First-principles data

Crystal	Space group	System	Method	Remark	Result
cubic AsCoS	#198	-	a photodiode's simulation (drift-diffusion, with HSE06's gap and AMSET on r2SCAN's bands)	for evenly absorbed light, since the calculation absorbs none	photodiode bandwidth 2.32 GHz; saturation current density 700.0 A/cm²
Cd4ZnSe5	R3m	-	a photodiode's simulation (drift-diffusion, with HSE06's gap and carriers and r2SCAN's spectrum)	for evenly absorbed light, since the calculation absorbs none	photodiode bandwidth 3.18 GHz; saturation current density 410.2 A/cm²
monoclinic Ge3O8Zn2	#12	-	a photodiode's simulation (drift-diffusion, with HSE06's gap and AMSET on r2SCAN's bands)	for evenly absorbed light, since the calculation absorbs none	photodiode bandwidth 0.51 GHz; saturation current density 125.2 A/cm²
BeGeN2	Pna21	-	a photodiode's simulation (drift-diffusion, with HSE06's gap and carriers and r2SCAN's spectrum)	for evenly absorbed light, since the calculation absorbs none	photodiode bandwidth 67.08 GHz; saturation current density 44738.0 A/cm²
Y2GaSbO7	Imma	wavelength: 248, thickness: 2000, diameter: 50, bias: 3, gap: HSE06, bands: semilocal, shift: 0.22	a photodiode's simulation (drift-diffusion from r2SCAN and HSE06, with an input set by hand)	with an input set by hand	photodiode bandwidth 1.81 GHz; quantum efficiency at 248 nm 86 %; bandwidth-efficiency product 1.56 GHz; saturation current density 672.2 A/cm²
AuI	P42/ncm	-	a photodiode's simulation (drift-diffusion, with HSE06's gap and AMSET on r2SCAN's bands)	-	photodiode bandwidth 2.54 GHz; bandwidth-efficiency product 2.54 GHz; saturation current density 94.3 A/cm²; quantum efficiency at 355 nm 100 %
monoclinic KP2SbSe6	#4	-	a photodiode's simulation (drift-diffusion, with HSE06's gap and AMSET on r2SCAN's bands)	-	photodiode bandwidth 0.17 GHz; bandwidth-efficiency product 0.17 GHz; saturation current density 13.8 A/cm²; quantum efficiency at 355 nm 100 %
pyrite-type GeO2	-	-	a photodiode's simulation (drift-diffusion, with HSE06's gap and AMSET on r2SCAN's bands)	-	photodiode bandwidth 13.45 GHz; bandwidth-efficiency product 13.45 GHz; saturation current density 1453.2 A/cm²; quantum efficiency at 248 nm 100 %